First-principles data

C2TaZr (I41/amd) by r2SCAN => unit-cell volume (16 atoms) 191.7 Å³
HfV2Ga4 (I4/mmm) by r²SCAN+SOC => unit-cell volume (Z = 2) 211.1 Å³
Cu2HgSnSeSTe2 (P1) by r2SCAN => unit-cell volume 211.5 Å³, number of atoms in the cell 8
NbNi2 (Immm) by PBEsol => unit-cell volume (Z = 2) 75.73 Å³, volume per atom 12.62 Å³
K2AgIrCl6 (P-3m1) by Hartree-Fock => unit-cell volume (10 atoms) 338.6 Å³, volume per atom 33.86 Å³
Cd2Mg2SeTe3 (P3m1) by SCAN+rVV10 => unit-cell volume 256.1 Å³, number of formula units Z 1
CdCoO2 (R-3m) by PET-OMat-S (machine-learned potential) => unit-cell volume (hexagonal axes, Z = 3) 140.3 Å³, volume per atom 11.69 Å³
CGeSn (Fdd2) by PBEsol => unit-cell volume (24 atoms) 438.3 Å³
Ru2Sc3Tl (P4/mmm) by HSE06 => unit-cell volume 110.7 Å³, number of atoms in the cell 6
monoclinic FLuO by PET-OMat-S (machine-learned potential) => unit-cell volume 159.3 Å³, number of formula units Z 4, volume per atom 13.27 Å³
In3GaNAs3 (Pmm2) by PBE+D3 => unit-cell volume 190.8 Å³, number of atoms in the cell 8, volume per atom 23.85 Å³
CrN5Sr5 (C2/m) by r²SCAN+rVV10 => unit-cell volume (Z = 4) 926.2 Å³, volume per atom 21.05 Å³